Calculated properties

## W4Ge3 [No. 129]
r2SCAN meta-GGA results
ΔEf: 0.10 eV/atom

## Pm3AuO6 [No. 2]
r2SCAN meta-GGA results
ΔEf: -2.89 eV/atom

## Pd2RhTe6 [No. 12]
r2SCAN+rVV10 results
ΔEf: -0.38 eV/atom

## Bi12O16(AsO4) [No. 197]
r2SCAN meta-GGA results
ΔEf: -1.30 eV/atom

## La5Ir2Zn5 [No. 12]
r2SCAN meta-GGA results
ΔEf: -0.48 eV/atom

## Be5Fe [No. 216], spins ferromagnetic
r2SCAN meta-GGA results
ΔEf: -0.03 eV/atom

## Hf6O12(O2) [P-1]
r2SCAN+rVV10 results
ΔEf: -3.42 eV/atom

## Ba2CeZnS5 [Cmc21]
r2SCAN+rVV10 results
ΔEf: -2.01 eV/atom

## Al3SbTe2 [No. 71]
r2SCAN+D3(BJ)+SOC results
remark: doubtful: it includes the strain energy of another functional's geometry
ΔEf: -0.17 eV/atom

## CsNaAl2I8 [P-3]
r2SCAN+rVV10 results
ΔEf: -1.10 eV/atom

## Pb3Zn2Se2Te3 [No. 71]
MACE-MPA-0 (machine-learned potential) results
ΔEf: -0.35 eV/atom

## LaGe2Al2 [No. 139]
SCAN results
remark: doubtful: it includes the strain energy of another functional's geometry
ΔEf: -0.46 eV/atom